Calculations on MoMgRbCl6 (space group P312) with r2SCAN+U+rVV10 yield a volume of 29 Å³/atom.